First-principles data

ZnNiP4O12 [C2/c] was studied in r2SCAN+U, where its ΔE<sub>hull</sub> equals 2 meV atom⁻¹ and its crystal density equals 3.48 g/cm^3. Within r²SCAN, YbMnSi [Pnma] is found to have a real part ε<sub>1</sub> of the complex permittivity for 633 nm light of 5.3 and an Im(ε) at 633 nm of 20. triclinic C<sub>8</sub>H<sub>8</sub>O<sub>4</sub>Zn [P-1] was studied in r2SCAN+rVV10, where its ΔE<sub>hull</sub> equals 151 meV atom⁻¹, its cohesive energy per atom equals 4.95 eV atom⁻¹ and its crystal density equals 1.98 g/cm^3. Within r2SCAN+U, scaled to measurement, Mg2ZnS3 [Cmc21] is found to have an E<sub>em</sub>(Mn²⁺) from r²SCAN+U of 2.36 eV. tetragonal CuNb<sub>2</sub>Hf [P4/nmm] (spin-orbit: if heavy) was studied in Eliashberg theory (on r2SCAN's linear response, with PBEsol's spin-orbit correction), where its superconducting T<sub>c</sub> within the isotropic approximation to Eliashberg theory equals 13.5 K, its anisotropic Eliashberg T<sub>c</sub> (r2SCAN, with any spin-orbit correction) equals 14.3 K, its electron-phonon coupling parameter λ<sub>el</sub>-ph equals 1.28, its logarithmic moment ω<sub>log</sub> of the Eliashberg spectral function at the r2SCAN level, after any spin-orbit correction equals 12.5 meV, its linear specific heat coefficient γ<sub>el</sub> (r2SCAN, incl. any SOC correction) equals 22.89 mJ/(mol K²) and its clean-limit London penetration depth (r2SCAN, with any spin-orbit correction) equals 55 nm. Within HSE, Ba2Pb4(OH)2S5 [R-3m] is found to have a computed E<sub>g</sub> of 1.4 eV. a P2/c ScNbO<sub>4</sub>(110)/Fm-3m Xe(110) junction was studied in r2SCAN+rVV10, where its interfacial work of separation equals 0.130 J m⁻², its minimum atom–atom distance between film and substrate equals 3.47 Å and its dipole potential step across the interface equals 0.250 eV. A Bi vacancy (VBi) in monoclinic Bi<sub>3</sub>LaTe<sub>6</sub> [P2<sub>1</sub>/m] (Wyckoff position 2e at (0.6, 0.25, 0.15)) was studied in r2SCAN+rVV10 with HSE06 band edges, where its (+/-) thermodynamic transition level above the valence band edge equals 0.17 eV, its (+/-) thermodynamic transition level below the conduction band edge equals 0.96 eV, its (-/3-) thermodynamic transition level above the valence band edge equals 0.41 eV and its (-/3-) thermodynamic transition level below the conduction band edge equals 0.71 eV. Within r²SCAN, Hf3Rh2Pd2 [C2/m] is found to have a mean imaginary part of the interband dielectric function from 800 to 2500 nm of 34. Within r2SCAN shifted to the HSE06 gap, CaInF5 [Immm] is found to have an index of refraction along a at a wavelength of 589 nm of 1.41, a refractive index along the b axis at 589 nm of 1.40 and a RI at 589 nm (along c) of 1.42. orthorhombic Au<sub>2</sub>SrSi [Cmcm] was studied in r²SCAN, where its C<sub>abs</sub>/V of a small sphere in water (400–700 nm) equals 17 μm²/μm³ and its C<sub>abs</sub>/V of a small sphere in water (700–1350 nm) equals 6.9 μm²/μm³. triclinic C<sub>10</sub>H<sub>21</sub>ClCuN<sub>3</sub>Si [P-1] was studied in r2SCAN+rVV10, where its copper electric field gradient (V<sub>zz</sub>) equals -12.1 ×10²¹ V/m², its EFG asymmetry (Cu) equals 0.25, its Cu quadrupolar coupling constant C<sub>Q</sub> (absolute value) equals 64.2 MHz, its highest Cu NQR frequency equals 32.5 MHz, its silicon electric field gradient (V<sub>zz</sub>) equals 4.75 ×10²¹ V/m² and its EFG asymmetry (Si) equals 0.35. Within SevenNet-0 (machine-learned potential), tetragonal AgZr<sub>2</sub>Sc<sub>2</sub> [I4/mmm] is found to have a formation energy per atom of -0.1 eV atom⁻¹. tetragonal Li<sub>2</sub>RbBN<sub>2</sub> [I4/mmm] was studied in r²SCAN, where its V/N equals 12 Å3/atom. Within r2SCAN with HSE06 band edges, Cl on the S site (ClS) in monoclinic InAuS [P2<sub>1</sub>/c] (remark: further charges may be stable) is found to have a (+/0) thermodynamic transition level above the valence band edge of 1.37 eV and a (+/0) thermodynamic transition level below the conduction band edge of 0.02 eV. Within r2SCAN with the coupling to phonons, trigonal ZrCa<sub>2</sub>N<sub>2</sub> [P-3m1] is found to have a linear specific heat coefficient γ<sub>el</sub> (r2SCAN, incl. any SOC correction) of 5.07 mJ/(mol K²). tetragonal SnPt<sub>5</sub>Mg [P4/mmm] was studied in rVV10, where its elastic tensor component C<sub>33</sub> equals 212.3 GPa, its elastic tensor component C<sub>44</sub> equals 65.62 GPa, its Poisson's ratio (Hill) equals 0.328, its polycrystalline longitudinal sound velocity equals 3.990 km s⁻¹, its transverse sound velocity v<sub>t</sub> of the polycrystalline aggregate equals 2.018 km s⁻¹ and its θ<sub>D</sub> from the mean sound velocity equals 257.4 K. Within r²SCAN, monoclinic ZnCa<sub>3</sub>Sr [Cm] is found to have a magnetization of 0.007 T and a spin polarization P at the Fermi energy of -23 %. Within r²SCAN, Zr2Zn [I4/mcm] is found to have a crystal density of 6.87 g/cm^3, a formation energy ΔE<sub>cp</sub> relative to the most competing phases of 4 meV atom⁻¹ and an electronic DOS g(E<sub>F</sub>) of 0.77 per eV per atom. Within GGA-PBEsol, tetragonal TiGa<sub>2</sub>InP<sub>4</sub> [P-42m] is found to have a total magnetic moment per atom of 0.1 μB per atom. Within r2SCAN+rVV10, monoclinic C<sub>10</sub>H<sub>12</sub>BrNO<sub>3</sub> [P2<sub>1</sub>] is found to have a Br quadrupolar coupling constant C<sub>Q</sub> (absolute value) of 548 MHz and a highest Br NQR frequency of 275 MHz. Within HSE, tetragonal Ru<sub>2</sub>GeZn [P4/mmm] is found to have a computed E<sub>g</sub> of 0.0 eV. Within r2SCAN+SOC, free carriers (electrons) in calcite-type indium orthoborate is found to have a peak thermoelectric power factor per relaxation time at 300 K of 2.9 ×10¹⁰ W/(m K² s), a peak thermoelectric power factor per relaxation time at 600 K of 8.0 ×10¹⁰ W/(m K² s) and a peak thermoelectric power factor per relaxation time at 900 K of 14 ×10¹⁰ W/(m K² s). Within r2SCAN+rVV10, tetragonal La<sub>5</sub>CTe<sub>4</sub> [I4] is found to have a 450 nm reflectance of 26 %, a 550 nm reflectance of 24 %, a 633 nm reflectance of 23 % and a 650 nm reflectance of 23 %.